Simulation summary

| formula | symmetry | theory | 44 component of the elastic stiffness tensor in Voigt notation [GPa] | 55 component of the elastic stiffness tensor in Voigt notation [GPa] | 66 component of the elastic stiffness tensor in Voigt notation [GPa] | 15 component of the elastic stiffness tensor in Voigt notation [GPa] | 25 component of the elastic stiffness tensor in Voigt notation [GPa] | 35 component of the elastic stiffness tensor in Voigt notation [GPa] |
|---|---|---|---|---|---|---|---|---|
| Cs$_{3}$Rb$_{2}$TlBr$_{6}$ | C2/m, No. 12 | r2SCAN+rVV10 | 16.9 | 5.0 | 3.4 | 6.1 | -3.5 | -3.2 |